{"compound": "Cs2Zn3N2S", "space_group": "R-3m", "method": "DFT (r2SCAN)", "total magnetic moment per formula unit [μB]": 0.00}
{"compound": "Y4InGa3", "space_group": "Pmm2", "method": "DFT (r2SCAN)", "total magnetic moment [μB per formula unit]": 0.97}
{"compound": "WRe8C", "space_group": "P3m1", "method": "DFT (r2SCAN)", "magnetic moment per formula unit [μB]": 0.00}
{"compound": "trigonal W2TaHf2C5", "space_group": "P3m1, no. 156", "method": "DFT (r2SCAN)", "magnetic moment [μB per formula unit]": 0.00}